We ran r2SCAN meta-GGA on Mn₄Ga₂CN (space group P-3m1, #164) and found that its E_above_hull is 41 meV/atom, its E_coh is 4.15 eV per atom, its electronic DOS g(EF) is 0.25 per eV per atom, its bare electronic specific heat coefficient γ is 4.64 mJ/(mol K²) and its ρ_calc is 6.80 g cm⁻³.
When Hf6RuGa2 (space group P-62m) is calculated with r2SCAN meta-GGA, the E_above_hull is 69 meV/atom, the E_coh is 6.01 eV per atom, the electronic DOS g(EF) is 0.92 per eV per atom, the bare electronic specific heat coefficient γ is 19.53 mJ/(mol K²), the ρ_calc is 12.37 g cm⁻³ and the ΔHf (incl. SOC) is -0.437 eV per atom.